Computed values

According to MACE-MPA-0 (machine-learned potential), ordered Cd0.5Hg0.5S [No. 156] has a unit-cell volume (4 atoms) of 106.9 Å³ and a volume per atom of 26.72 Å³.

At the LDA level, dipotassium pentafluoroaluminate [No. 123] shows a cell volume V (8 atoms) of 119.0 Å³ and a volume per atom of 14.88 Å³.

According to r2SCAN+rVV10, beta-ammonium carbamate (NH4CH2O2N) has a unit cell volume of 671.4 Å³ and a number of formula units Z of 8.

According to r2SCAN+rVV10, Na4Zr4In3N2 (sodium zirconium indium nitride) [No. 156] has a conventional cell volume (Z = 1) of 284.3 Å³ and a volume per atom of 21.87 Å³.

At the r2SCAN+rVV10 level, AgV4Te8 (silver vanadium telluride) [No. 216] shows a unit-cell volume (Z = 4) of 1354 Å³ and a volume per atom of 26.04 Å³.

At the r2SCAN+rVV10 level, Hf2Ni2AlSb (hafnium nickel aluminum antimonide) [No. 122] shows a volume of the unit cell (24 atoms) of 424.7 Å³ and a volume per atom of 17.70 Å³.

According to r2SCAN, intermetallic Y7Pt3 [No. 186] has a unit-cell volume (Z = 2) of 539.0 Å³.

At the r2SCAN level, tetralithium silicate [No. 215] shows a volume of the unit cell (9 atoms) of 76.23 Å³.

According to HSE06, Ba2MgS2I2 [I4/mmm] has a cell volume V (14 atoms) of 447.1 Å³ and a volume per atom of 31.94 Å³.

According to PBE, Cd4SeTe3 [No. 25] has a unit cell volume of 276.4 Å³ and a number of formula units Z of 1.

According to r2SCAN, SrLa2IrO6 [P21/c] has a unit cell volume of 292.2 Å³ and a number of atoms in the cell of 20.

According to r2SCAN+rVV10, intermetallic LaIn2Bi2 [No. 63] has a cell volume of 590.6 Å³ and a number of atoms in the cell of 20.

At the r2SCAN level, ZrSiC2 [P3m1] shows a unit-cell volume of 96.56 Å³ and a number of formula units Z of 2.

According to r2SCAN, Hf3Ta4TiSi4 [Amm2] has a volume of the unit cell of 402.5 Å³, a number of formula units Z of 2 and a volume per atom of 16.77 Å³.

At the r2SCAN+rVV10 level, HoClF2 [No. 62] shows a cell volume V of 229.9 Å³ and a number of atoms in the cell of 16.

At the SevenNet-l3i5 (machine-learned potential) level, Sr2ScVO6 [I4/m] shows a unit-cell volume of 252.8 Å³, a number of formula units Z of 2 and a volume per atom of 12.64 Å³.